formula & space group & system & functional & coefficient of the T-linear term in the electronic heat capacity [mJ/(mol K²)] \\
\hline
Ni3Ag2In & C2, no. 5 & 20 GPa & PBEsol+DMFT & 12.822 \\
Hf6VCrMn8 & I4/mmm, no. 139 & in the Ti6VCrMn8 lattice & PBEsol+DMFT & 41.15 \\
Ni5As & C2/m & - & PBEsol+DMFT & 23.976 \\
CoAl2 & Fddd, no. 70 & in the CoCd2 lattice & PBEsol+DMFT & 16.755 \\
YNi2B2 & Fddd, no. 70 & - & PBEsol+DMFT & 6.370 \\
LiCo2Si & Fm-3m, no. 225 & - & PBEsol+DMFT & 4.748 \\
Ti2NbPd & Fm-3m, no. 225 & - & PBEsol+DMFT & 14.168 \\
ZnV2Se4 & C2/m, no. 12 & biaxially strained by +0.5% in the (001) plane & PBEsol+DMFT & 25.396 \\